Computed values

tetragonal barium aluminum selenide BaAl₂Se₄ (P4/nbm, no. 125); HSEsol; net moment: 0.00 μB/formula unit
hexagonal intermetallic Co₃Ni (P-6m2, no. 187); WC; total spin moment: 5.48 μB/formula unit
2H-AuAlO2 (P63/mmc); r²SCAN; total spin moment: 0.00 μB per formula unit
trigonal chromium carbide Cr₂C (P-3m1, no. 164); r²SCAN; total spin moment per formula unit: 0.00 μB
USi3 (Pm-3m); GGA-PBE; magnetic moment per formula unit: 0.00 μB
hexagonal As₂Kr (P6₃/mmc, no. 194); r2SCAN+D4; magnetic moment: 0.00 μB per formula unit
tetragonal intermetallic ScVNi₂Sn₂ (P-4m2, no. 115); r²SCAN; net magnetic moment: 0.00 μB per formula unit
Sr2Zn2As3 (C2/m); r²SCAN; magnetic moment per formula unit: 0.00 μB
orthorhombic cerium platinum phosphide Ce₂Pt₈P (Amm2, no. 38); r²SCAN; net moment per formula unit: 1.84 μB
monoclinic lithium iron fluoride Li₂Fe₅F₁₂ (C2/m, no. 12); GGA-PBE; total magnetic moment: 11.99 μB/formula unit
trigonal CrSCl (P3m1, no. 156); rVV10; net moment m per formula unit: 3.0 Bohr magnetons
orthorhombic potassium tantalum niobium oxide K₆TaNb₅O₁₈ (Pmm2, no. 25); r²SCAN; magnetic moment: 0.00 μB/formula unit
RhNi3 (Pmmn); HSE (remark: another spin order may be lower); total spin moment per formula unit: 3.68 μB
rhombohedral sodium yttrium oxide NaYO₂ (R-3m, no. 166); GGA-PBE; net magnetic moment: 0.00 μB per formula unit
tetragonal strontium calcium ruthenium oxide SrCaRu₂O₆ (I-42m, no. 121); LAK (remark: another spin order may be lower); net magnetic moment: 4.0 μB/formula unit
orthorhombic potassium iron zinc phosphide KFeZnP₂ (Cccm, no. 66); r²SCAN; net moment per formula unit: 0.00 μB